According to DFT-r2SCAN, orthorhombic SnHf3N [Cmcm, orthorhombic] has a unit-cell volume of 351.0 Å³, a number of atoms in the cell of 20 and a volume per atom of 17.55 Å³.

According to DFT-PBEsol, AlAsO4 [I-4] has a cell volume of 197.2 Å³ and a number of formula units Z of 2.

According to PET-OMat-S (machine-learned potential), trigonal SiSn [P3m1, trigonal] has a unit cell volume of 166.8 Å³, a number of formula units Z of 3 and a volume per atom of 27.80 Å³.

At the DFT-PBE level, trigonal Nb2TiBa3O9 [P-3m1, trigonal] shows a cell volume V (Z = 1) of 206.7 Å³ and a volume per atom of 13.78 Å³.

At the DFT-r2SCAN level, tetragonal AlRe2 [I4/mmm, tetragonal] shows a volume of the conventional unit cell (6 atoms) of 85.20 Å³.

At the DFT-r2SCAN level, tetragonal NiZr4P [P4/mcc, tetragonal] shows a unit cell volume of 222.6 Å³ and a number of atoms in the cell of 12.

According to r2SCAN+rVV10, hexagonal Sn2FeHf6 [P-62m, hexagonal] has a volume of the conventional unit cell of 183.3 Å³, a number of atoms in the cell of 9 and a volume per atom of 20.36 Å³.

According to PBEsol+D3, orthorhombic In2BP2As [Imm2, orthorhombic] has a unit cell volume of 243.9 Å³ and a number of atoms in the cell of 12.